Ti2PtS3Se3 (P3m1) by r2SCAN+D3(BJ) -> unit-cell volume 185.7 Å³, number of atoms in the cell 9, volume per atom 20.63 Å³
Cs3RbLi2In2F12 (R3m) by DFT-PBEsol -> cell volume (hexagonal axes, 60 atoms) 985.4 Å³
Nb8As3P5 (Cm) by PET-OMat-S (machine-learned potential) -> volume of the unit cell 537.6 Å³, number of formula units Z 2
CaSiCl6 (R-3) by PET-MAD-S 1.6 (machine-learned potential) -> volume of the unit cell (hexagonal axes, Z = 3) 567.4 Å³
Rb2CuRhCl6 (C2/c) by HSEsol -> unit cell volume 1026 Å³, number of atoms in the cell 40, volume per atom 25.66 Å³
Sc2HfN (C2/m) by DFT (r2SCAN) -> volume of the unit cell 2503 Å³, number of formula units Z 36
Ba3RuN3 (P63/m) by r2SCAN+rVV10 -> unit cell volume (14 atoms) 319.2 Å³
YPtAu2 (P4/mmm) by DFT-PBEsol -> volume of the unit cell 73.74 Å³, number of atoms in the cell 4, volume per atom 18.44 Å³